monoclinic InNbO4
functional: r²SCAN
static k value: 19.7

CoKOsP2 in I-4m2, No. 119
functional: r²SCAN
closest Co–P contact distance: 2.27 Å
closest Os–P contact distance: 2.27 Å
closest K–P contact distance: 3.40 Å

Cs2CuInCl6 in Fm-3m
functional: r²SCAN
remark: doubtful
lowest zone-center optical phonon frequency (negative if imaginary): 47.04 cm^-1

AsCoPt in P4/nmm, No. 129
functional: RPA@r²SCAN
formation energy from the elements: -0.16 eV/atom

O4SiZr in I41/amd, No. 141
functional: r²SCAN
Raman shift of the strongest line: 1011 cm^-1
percent area of the most intense Raman band: 33
Raman scattering efficiency S of the strongest mode: 100 ×10⁻⁹ per cm per sr
Raman scattering efficiency dS/dΩ summed over all modes: 310 ×10⁻⁹ per cm per sr
mean optical dielectric constant: 3.87
measured: electronic permittivity 3.84 (zircon, above 10^12 Hz)

Al7Fe5Zr in Imm2, No. 44
functional: r²SCAN
Zr 4d orbital occupancy per atom: 3.2
mean energy of the filled zirconium 4d states measured from the Fermi level: -2.26 eV
Fe 3d orbital occupancy per atom: 6.9
mean energy of the filled iron 3d states measured from the Fermi level: -2.50 eV
Al 3p orbital occupancy per atom: 2.3
mean energy of the filled aluminum 3p states measured from the Fermi level: -3.82 eV

beta-O6P2Zn
functional: r²SCAN
b-axis hole mass mh,b: 7.6 m0
effective hole mass 30° away from the [101] direction: 12 m0
effective hole mass 10° away from the [10−1] direction: 35 m0

AlCuInZr in Pmmm, No. 47
functional: PBEsol
bulk modulus B: 113 GPa